DFT results

formula & space group & system & method & relative change in the (001) interplanar spacing [%] \\
\hline
La2NiO4 & I4/mmm & +2% biaxial strain in the (001) plane & r²SCAN & -1.503 \\
Sr3Sc2O6 & I4/mmm & +2.4% biaxial strain in the (001) plane & r²SCAN & -1.499 \\